Simulation summary

Calculations on a substitutional C impurity at the O site in a-O₀.₅₇₁₄Al₀.₂₈₅₇Mg₀.₁₄₂₉ (averaged over sites) with HSE06 (remark: this method missed its lab check; a learned potential made the glass; often inside a band) yield a vertical level above valence band (charge -1 to -2) of 5.44 eV and a vertical level below conduction band (charge -1 to -2) of -0.26 eV.
With HSE06, we obtain for a substitutional Mo impurity at the Si site in a-Si₀.₄N₀.₄O₀.₂ (averaged over sites) (remark: this method missed its lab check in oxides; a learned potential made the glass) a vertical level above valence band (charge 0 to -1) of 4.29 eV, a vertical level below conduction band (charge 0 to -1) of 0.40 eV, a vertical level above valence band (charge -1 to 0) of 2.16 eV and a vertical level below conduction band (charge -1 to 0) of 2.52 eV.
With HSE06, we obtain for In on Ta's site in amorphous Ta2O5 (mean over sites) (remark: this method missed its lab check; a learned potential made the glass; often inside a band) a vertical level above valence band (charge -3 to -4) of 5.15 eV and a vertical level below conduction band (charge -3 to -4) of -0.25 eV.
With HSE06, we obtain for interstitial Ti in a-O₀.₆₆₆₇Zr₀.₃₃₃₃ (averaged over sites) (remark: this method missed its lab check; a learned potential made the glass) a vertical level above valence band (charge +4 to +3) of 3.89 eV, a vertical level below conduction band (charge +4 to +3) of 1.32 eV, a vertical level above valence band (charge +3 to +4) of 1.58 eV, a vertical level below conduction band (charge +3 to +4) of 3.62 eV, a vertical level above valence band (charge +2 to +3) of 2.73 eV and a vertical level below conduction band (charge +2 to +3) of 2.48 eV.